{"formula": "SiP2O6F2", "sg": "P-3", "case": "-1.5% biaxial strain in the (0001) plane", "xc": "HSE06+D3", "computed band gap [eV]": 8.7}
{"formula": "SrAu2In3", "sg": "No. 12", "xc": "r2SCAN meta-GGA", "mean Bader basin volume (Sr) [Å³]": 20.5, "mean Bader basin volume (Au) [Å³]": 29.6, "mean Bader basin volume (In) [Å³]": 22.8}
{"formula": "YAl2Ge", "sg": "No. 123", "xc": "r2SCAN meta-GGA", "volume [Å³/atom]": 19}
{"formula": "Mg4ZnSTe3Se", "sg": "No. 1", "xc": "DFT (PBEsol)", "volume [Å³/atom]": 28}